Q: What does PBEsol give for orthorhombic GeSi7 [Amm2]?
A: The volume of the unit cell is 325.7 Å³ and the number of formula units Z is 2.

Task: estimate the SevenNet-0+D3(BJ) (machine-learned potential) result for tetragonal CdHg4S5 [I-4m2].
Answer: volume of the unit cell 517.9 Å³ and number of atoms in the cell 20

Task: estimate the HISS result for orthorhombic Y2Ga3 [Cmcm].
Answer: conventional cell volume (Z = 4) 442.7 Å³

Task: estimate the PET-OMat-S (machine-learned potential) result for monoclinic HfZr2PdNiCuAl3 [Pm].
Answer: volume of the conventional unit cell 150.9 Å³ and number of atoms in the cell 9

Task: estimate the PET-OMat-S (machine-learned potential) result for monoclinic Co2PtPdSi4 [Pm].
Answer: cell volume 107.1 Å³ and number of atoms in the cell 8

Q: What does PBE give for rhombohedral In4Al3P3As4 [R3m]?
A: The conventional cell volume (hexagonal axes) is 1081 Å³, the number of formula units Z is 3 and the volume per atom is 25.74 Å³.

Task: estimate the PBEsol result for cubic Rb2LiBiF6 [Fm-3m].
Answer: volume of the conventional unit cell 652.2 Å³, number of atoms in the cell 40 and volume per atom 16.31 Å³

Q: What does PBEsol give for rhombohedral Ti2InN [R3m]?
A: The conventional cell volume (hexagonal axes, 12 atoms) is 168.2 Å³.